First-principles data

| Compound | Space group | Functional | Result |
|---|---|---|---|
| MgMnVF6 | P42nm, #102 | r2SCAN+U shifted to the HSE06 gap | index of refraction at 589 nm for light polarized perpendicular to the c-axis 1.48; refractive index for 589 nm light polarised parallel to the c-axis 1.51 |
| Li3LaNp2S6 | C2/m, #12 | r2SCAN shifted to the HSE06 gap | n(589 nm) nearly ⊥ ab 2.48; n(589 nm) at 4° from the b axis 3.27; refractive index along the a axis at 589 nm 3.32 |
| K3PaV2S6 | C2/m, #12 | r2SCAN shifted to the HSE06 gap | refractive index along c* at a wavelength of 589 nm 2.27; RI at 589 nm (along b) 2.75; refractive index along the a axis at 589 nm 2.75 |
| CdAl2Te3Se | P1, #1 | r2SCAN+rVV10 shifted to the HSE06 gap | refractive index (589 nm, 21° from c) 2.83; 589 nm refractive index along an indicatrix axis inclined at 37° to a 2.84; n(589 nm) at 48° from the b axis 2.88 |
| Ca6As2PCl3 | C2/m, #12 | r2SCAN+rVV10 shifted to the HSE06 gap | refractive index along c* at a wavelength of 589 nm 2.53; RI at 589 nm (along b) 2.73; refractive index along the a axis at 589 nm 2.74 |
| CsHgNiCl6 | C2 | r2SCAN+U+rVV10 shifted to the HSE06 gap | n(589 nm) at 46° from the b axis 1.46; 589 nm refractive index along an indicatrix axis inclined at 43° to a 1.71; refractive index (589 nm, 44° from c) 1.90 |
| C14H15ClO2 | P21, #4 | r2SCAN+rVV10 shifted to the HSE06 gap | RI at 589 nm (along b) 1.63; 589 nm refractive index along an indicatrix axis inclined at 16° to a 1.73; refractive index (589 nm, 22° from c) 1.84 |
| K2AuPuO6 | I4/mmm, #139 | r2SCAN shifted to the HSE06 gap | index of refraction at 589 nm for light polarized perpendicular to the c-axis 3.67; refractive index for 589 nm light polarised parallel to the c-axis 2.15 |
| Cs3KCr2O8 | P-3m1 | r2SCAN shifted to the HSE06 gap | index of refraction at 589 nm for light polarized perpendicular to the c-axis 1.86; refractive index for 589 nm light polarised parallel to the c-axis 1.89 |
| PbGeI4 | C2/m, #12 | r2SCAN+rVV10 shifted to the HSE06 gap | RI (589 nm, ⊥ bc plane) 2.76; RI at 589 nm (along b) 2.87; refractive index for 589 nm light polarised parallel to the c-axis 2.89 |
| C10H12N2O5 | P21, #4 | r2SCAN+rVV10 shifted to the HSE06 gap | 589 nm refractive index along an indicatrix axis inclined at 51° to a 1.67; RI at 589 nm (along b) 1.74; refractive index (589 nm, 37° from c) 1.82 |
| TlCuTiSe3 | P21/m, #11 | r2SCAN shifted to the HSE06 gap | RI at 589 nm (along b) 3.60; 589 nm refractive index along an indicatrix axis inclined at 14° to a 3.63; refractive index (589 nm, 37° from c) 4.40 |